Calculated properties

With r2SCAN+rVV10 with HSE06 band edges, we obtain for interstitial H in Ag3SbSe2S2 (C2) a number of singly occupied orbitals in the +1 charge state of 0.00, a number of singly occupied orbitals in the 0 charge state of 1 and a number of singly occupied orbitals in the -1 charge state of 0.00.